DFT results

Task: estimate the PET-OMAD-S (machine-learned potential) result for monoclinic Si7 Sn5 in #8.
Answer: conventional cell volume (Z = 2) 610.1 Å³

Task: estimate the r²SCAN result for orthorhombic Fr1 H3 Si1 in #62.
Answer: unit cell volume (20 atoms) 446.6 Å³

Task: estimate the DFT-LDA result for GaTe in I4/mcm.
Answer: unit-cell volume 417.5 Å³, number of formula units Z 8 and volume per atom 26.10 Å³

Q: What does r²SCAN give for trigonal As1 K1 Sn1 in #156?
A: The cell volume is 95.58 Å³ and the number of atoms in the cell is 3.

Q: What does PET-MAD-S 1.6 (machine-learned potential) give for rhombohedral ordered Si0.5Ge0.25Sn0.25 in #160?
A: The unit cell volume (hexagonal axes) is 289.7 Å³, the number of atoms in the cell is 12 and the volume per atom is 24.14 Å³.

Q: What does r2SCAN+rVV10 give for orthorhombic H1 O2 V1 in #19?
A: The volume of the conventional unit cell (16 atoms) is 129.1 Å³ and the volume per atom is 8.070 Å³.

Q: What does r²SCAN give for B2 LiHg?
A: The unit cell volume is 36.29 Å³ and the number of atoms in the cell is 2.

Q: What does GGA-PBEsol give for CsScS2 in P63/mmc?
A: The unit cell volume (8 atoms) is 198.4 Å³.

Q: What does GGA-PBEsol give for orthorhombic Mo3 Nb2 W1 in #35?
A: The cell volume is 192.6 Å³ and the number of formula units Z is 2.

Q: What does GGA-PBEsol give for rhombohedral Be3 Mg1 Se1 Te3 in #160?
A: The cell volume V (hexagonal axes) is 555.8 Å³, the number of formula units Z is 3 and the volume per atom is 23.16 Å³.

Q: What does r²SCAN give for hexagonal B3 Re1 U1 in #194?
A: The volume of the unit cell is 113.1 Å³ and the number of atoms in the cell is 10.

Task: estimate the r2SCAN+rVV10 result for monoclinic Br1 Cl1 V1 in #7.
Answer: cell volume (18 atoms) 408.4 Å³